## ScIn$_2$AlN$_4$ (Cmmm, no. 65)
OFR2 results
theoretical smallest direct gap: 1.101 eV

## Pb$_2$Sn$_2$MgTe$_5$ (R3m, no. 160)
r2SCAN results
formation energy: -0.49 eV per atom

## Ca3Ni7B2 (R-3m)
r2SCAN results
absorption of a small sphere in water (400 to 700 nm): 23 μm²/μm³
absorption of a small sphere in water (700 to 1350 nm): 4.8 μm²/μm³

## YTaN$_2$O (Pnma, no. 62)
HSE06 results
formation energy: -2.05 eV per atom

## Al$_2$SeS, 2D sheet
r2SCAN results
theoretical band gap: 2.33 eV

## HgCd$_3$Se$_4$ (P$\bar{4}$3m, no. 215), Li incorporated on the Hg sublattice
HSE06 results
transition level above valence band (+1/0): 0.01 eV
transition level below conduction band (+1/0): 1.06 eV
transition level above valence band (0/-1): 0.05 eV
transition level below conduction band (0/-1): 1.02 eV

## In$_3$Te (Imma, no. 74)
r2SCAN+rVV10 results
shear modulus: 8.7 GPa
Young's modulus: 24.3 GPa
Poisson ratio: 0.39
density: 6.90 g/cm³
hydrostatic bulk modulus: 36.7 GPa
universal anisotropy index: 3.0

## Cs$_2$AgNbS$_4$ (Fddd, no. 70)
r2SCAN+rVV10 results
quadrupole coupling size (S): 7.52 MHz
highest NQR line (S): 3.90 MHz